First-principles data

Calculations on the (100) face of Li$_2$CuSn$_2$ (I4$_1$/amd) with r2SCAN+rVV10 yield a surface formation energy of 0.96 J/m^2.
Calculations on the (101) face of LaRh$_2$P$_2$ (P4/nmm) (outermost layer P, subsurface Rh) with r2SCAN meta-GGA yield a surface formation energy of 1.03 J/m^2.
With HSE06 hybrid DFT, we obtain for the (111) face of Hf$_6$Zr$_2$N (Fm$\bar{3}$m) (film 10.3 angstroms in thickness) (remark: doubtful: it includes the strain energy of another functional's geometry) a surface formation energy of 1.88 J/m^2.
With r2SCAN meta-GGA, we obtain for the (01-12) surface of K2LiAlH6 (R-3m) (ending in K over H) a surface formation energy of 0.35 J/m^2.
With r2SCAN meta-GGA, we obtain for the (0001) face of aluminium monotelluride (R3m) a surface formation energy of 0.03 J/m^2.
Calculations on the (140) face of Th$_3$SnO$_8$ (Pca2$_1$) with r2SCAN meta-GGA yield a surface formation energy of 1.37 J/m^2.
With r2SCAN meta-GGA, we obtain for the (21$\bar{3}$1) face of La$_3$ZnCrS$_7$ (P6$_3$) a surface formation energy of 0.71 J/m^2.
With r2SCAN meta-GGA, we obtain for the (103) surface of FePd (P4/mmm) a surface formation energy of 1.84 J/m^2.
With r2SCAN meta-GGA, we obtain for the (100) face of CoTi$_7$(CO$_3$)$_{16}$ (P$\bar{1}$) a surface formation energy of 0.49 J/m^2.
With r2SCAN meta-GGA, we obtain for the (110) face of Zr$_2$NiOsSb$_2$ (P$\bar{4}$m2) (non-spin-polarized) (remark: may be polar) a surface formation energy of 1.91 J/m^2.
Calculations on the (11$\bar{2}$0) face of Tl$_3$Sb$_3$O$_{11}$ (R$\bar{3}$) with r2SCAN meta-GGA (remark: may be polar) yield a surface formation energy of 0.87 J/m^2.
Calculations on the (0001) surface of Mo2ReIr2B3 (P3m1) with r2SCAN meta-GGA yield a surface formation energy of 1.97 J/m^2.
Calculations on the (010) face of lanthanum monosilicide (Cmcm) (outermost layer La, subsurface 2 Si) with r2SCAN meta-GGA yield a surface formation energy of 0.90 J/m^2.
Calculations on the (110) face of KLiMgO$_2$ (C2/m) (film 9.5 angstroms in thickness) with HSE06 hybrid DFT yield a surface formation energy of 1.17 J/m^2.
With r2SCAN meta-GGA, we obtain for the (10$\bar{1}$2) face of SrAlIO$_6$ (P312) (remark: may be polar) a surface formation energy of 1.23 J/m^2.
Calculations on the (010) face of Ta$_4$Pd (Fmmm) (film 9.0 angstroms in thickness) with GGA-PBEsol yield a surface formation energy of 2.49 J/m^2.